r2SCAN meta-GGA predicts that hexagonal NbCr6Ge6 (P6/mmm) has a unit cell volume of 176.0 Å³ and a number of formula units Z of 1.